Computed values

When tetragonal ZrSnSe2S2 (space group #81) (+2.4% biaxial strain parallel to (110)) is calculated with r²SCAN, the length of lattice vector c is 10.90 angstrom, the mass per unit volume is 3.714 g/cc, the mean distance to the closest neighbouring atom is 2.469 angstrom, the shortest S–neighbor distance in the first coordination shell is 2.408 angstrom, the distance from S to its farthest first-shell neighbor is 2.429 angstrom and the strain perpendicular to the (110) plane is -2.047 %.
We ran PBEsol on ErFe2Si2 (space group I4/mmm) (+2% biaxial strain in the (001) plane) (remark: doubtful) and found that its length of lattice vector c is 9.303 angstrom and its strain perpendicular to the (001) plane is -2.717 %. Experiment gives unstrained ErFe2Si2 (ThCr2Si2 type, I4/mmm) a = 3.889, c = 9.899 Å.
We ran r²SCAN on tetragonal GaBP2 (space group #115) (+1.6% [100] uniaxial strain) and found that its length of lattice vector c is 5.120 angstrom, its mass per unit volume is 3.741 g/cc, its mean distance to the closest neighbouring atom is 2.118 angstrom, its shortest P–neighbor distance in the first coordination shell is 2.052 angstrom, its distance from P to its farthest first-shell neighbor is 2.301 angstrom and its average lateral strain is -0.269 %.
When rhombohedral LaAsO3 (space group #160) is calculated with r²SCAN (remark: doubtful: two programs disagree under PBEsol), the length of lattice vector c is 8.305 angstrom.
We ran r²SCAN on tetragonal Ta3B2 (space group #127) (+1.5% [100] uniaxial strain) and found that its length of lattice vector c is 3.279 angstrom, its mass per unit volume is 14.73 g/cc, its mean distance to the closest neighbouring atom is 2.244 angstrom, its shortest Ta–neighbor distance in the first coordination shell is 2.447 angstrom, its distance from Ta to its farthest first-shell neighbor is 2.831 angstrom and its average lateral strain is -0.299 %. Measurements on unstrained Ta3B2 (D5a, tetragonal, P4/mbm) find a density of 15.01 g/cm³. Measurements on unstrained Ta3B2 (tetragonal, P4/mbm) find c = 3.286 Å.